Calculated properties

r²SCAN gives the SrPtSi(100) surface [P2₁3, No. 198] an E_surf of 1.26 J/m^2.